DFT results

[r2SCAN] tetragonal Y3Ru2Pt in P4/mmm: energy above the hull (EAH) = 4 meV/atom, energy of cohesion = 5.78 eV atom⁻¹, DOS(EF) = 0.37 per eV per atom, γ_bare = 5.22 mJ/(mol K²), density ρ = 9.19 g/cm³, DFT+SOC formation energy = -0.657 eV atom⁻¹
[r2SCAN] orthorhombic Zr4TiZn in Cmmm: energy above the hull (EAH) = 50 meV/atom, energy of cohesion = 4.88 eV atom⁻¹, DOS(EF) = 0.84 per eV per atom, γ_bare = 11.88 mJ/(mol K²), density ρ = 6.31 g/cm³
[r²SCAN+rVV10] tetragonal YAuBi2 in P4/nmm: energy above the hull (EAH) = 62 meV/atom, energy of cohesion = 3.89 eV atom⁻¹, DOS(EF) = 0.33 per eV per atom, γ_bare = 3.08 mJ/(mol K²), density ρ = 11.39 g/cm³, DFT+SOC formation energy = -0.552 eV atom⁻¹
[r²SCAN+rVV10] amorphous Si75Ti25 oxide (remark: a learned potential made the glass): phonon entropy Sph (T = 300 K) = 1.84 k_B per atom, ZPE = 97.5 meV/atom
[PBEsol+DMFT] TiTaCSe2 in P3m1: electronic specific-heat coefficient γ = 4.520 mJ/(mol K²)
[r2SCAN] tetragonal URh6In in P4/mmm: energy above the hull (EAH) = 0.0 meV/atom, energy of cohesion = 5.56 eV atom⁻¹, DOS(EF) = 0.71 per eV per atom, γ_bare = 13.36 mJ/(mol K²), density ρ = 13.02 g/cm³, DFT+SOC formation energy = -0.530 eV atom⁻¹
[r2SCAN] cubic TiCoPtAl in F-43m: energy above the hull (EAH) = 0.0 meV/atom, energy of cohesion = 5.55 eV atom⁻¹, DOS(EF) = 0.19 per eV per atom, γ_bare = 1.76 mJ/(mol K²), density ρ = 9.78 g/cm³, DFT+SOC formation energy = -0.873 eV atom⁻¹
[r²SCAN+rVV10] monoclinic Rb2ThPaTe4 in P2/m: energy above the hull (EAH) = 47 meV/atom, energy of cohesion = 4.37 eV atom⁻¹, DOS(EF) = 0.54 per eV per atom, γ_bare = 10.16 mJ/(mol K²), density ρ = 6.35 g/cm³, DFT+SOC formation energy = -1.247 eV atom⁻¹
[PET-OMat, harmonic, at constant volume, on a structure that the potential relaxed and DFT didn't] orthorhombic Ti2AuGa in Cmcm: harmonic phonon heat capacity at 298 K calculated with a machine-learned potential = 94.8 J/(mol K)
[r2SCAN] orthorhombic LaRh2Sn in Pmmn: energy above the hull (EAH) = 50 meV/atom, energy of cohesion = 5.27 eV atom⁻¹, DOS(EF) = 0.50 per eV per atom, γ_bare = 4.72 mJ/(mol K²), density ρ = 8.88 g/cm³, DFT+SOC formation energy = -0.747 eV atom⁻¹
[r²SCAN+U] monoclinic Ba2FeAs2O6 in C2/m: isochoric heat capacity CV at T = 50 K = 64 J/(mol K), isochoric heat capacity CV at T = 100 K = 133 J/(mol K), isochoric heat capacity CV at T = 200 K = 197 J/(mol K), isochoric heat capacity CV at T = 298 K = 228 J/(mol K), isochoric heat capacity CV at T = 600 K = 260 J/(mol K), isochoric heat capacity CV at T = 1000 K = 268 J/(mol K)
[PBEsol+DMFT] monoclinic CsVSe2 in C2/c: electronic specific-heat coefficient γ = 62.00 mJ/(mol K²)
[r2SCAN] orthorhombic rhodium monoarsenide (RhAs) in Pnma: vibrational entropy at 50 K = 5.8 J/(mol K), vibrational entropy at 100 K = 21.8 J/(mol K), vibrational entropy at 200 K = 49.0 J/(mol K), vibrational entropy at 298 K = 67.2 J/(mol K), vibrational entropy at 600 K = 101.2 J/(mol K), vibrational entropy at 1000 K = 126.4 J/(mol K)
[r²SCAN+rVV10, quasi-harmonic to first order, at constant pressure, with the electrons' part, if any] 2H-WS2 in P63/mmc: r2SCAN isobaric heat capacity at room temperature = 63.3 J/(mol K) [measured: heat capacity 63.5 J/(mol K) (298 K)]
[r²SCAN+U] Na6MnO4 in P63mc: vibrational entropy at 50 K = 18 J/(mol K), vibrational entropy at 100 K = 75 J/(mol K), vibrational entropy at 200 K = 192 J/(mol K), vibrational entropy at 298 K = 284 J/(mol K), vibrational entropy at 600 K = 462 J/(mol K), vibrational entropy at 1000 K = 600 J/(mol K)
[r2SCAN] orthorhombic CoNiPt2 in Cmmm: energy above the hull (EAH) = 3 meV/atom, energy of cohesion = 5.32 eV atom⁻¹, DOS(EF) = 0.70 per eV per atom, γ_bare = 6.60 mJ/(mol K²), density ρ = 15.85 g/cm³, DFT+SOC formation energy = -0.127 eV atom⁻¹
[PBEsol+DMFT] V2Pd5Rh in I4/mmm: electronic specific-heat coefficient γ = 75.160 mJ/(mol K²)
[r2SCAN] BaIr2Sn4 in Pnma: energy above the hull (EAH) = 44 meV/atom, energy of cohesion = 4.64 eV atom⁻¹, DOS(EF) = 0.31 per eV per atom, γ_bare = 5.11 mJ/(mol K²), density ρ = 10.42 g/cm³, DFT+SOC formation energy = -0.441 eV atom⁻¹
[PET-OMat, harmonic, at constant volume, on a structure that the potential relaxed and DFT didn't] ErYO2(SeO4) in I41/a: harmonic phonon heat capacity at 298 K calculated with a machine-learned potential = 172.8 J/(mol K)
[r2SCAN] tetragonal Sr2Pd4PtGe3 in P-4m2: energy above the hull (EAH) = 112 meV/atom, energy of cohesion = 4.39 eV atom⁻¹, DOS(EF) = 0.57 per eV per atom, γ_bare = 13.4 mJ/(mol K²), density ρ = 8.51 g/cm³, DFT+SOC formation energy = -0.646 eV atom⁻¹
[r2SCAN] orthorhombic Ti5MnFe6 in Immm: energy above the hull (EAH) = 65 meV/atom, energy of cohesion = 4.70 eV atom⁻¹, DOS(EF) = 0.86 per eV per atom, γ_bare = 24.4 mJ/(mol K²), density ρ = 6.49 g/cm³
[PBEsol+DMFT] orthorhombic Y4CoCuS2 in Amm2, +1.5% isotropic strain within the (001) plane: electronic specific-heat coefficient γ = 13.888 mJ/(mol K²)
[r2SCAN] triclinic FeNi3Ir2 in P-1: energy above the hull (EAH) = 65 meV/atom, energy of cohesion = 5.51 eV atom⁻¹, DOS(EF) = 1.10 per eV per atom, γ_bare = 15.60 mJ/(mol K²), density ρ = 14.03 g/cm³, DFT+SOC formation energy = -0.036 eV atom⁻¹
[r2SCAN] ScV5Si5 in C2/m: energy above the hull (EAH) = 20 meV/atom, energy of cohesion = 5.25 eV atom⁻¹, DOS(EF) = 0.53 per eV per atom, γ_bare = 13.8 mJ/(mol K²), density ρ = 4.88 g/cm³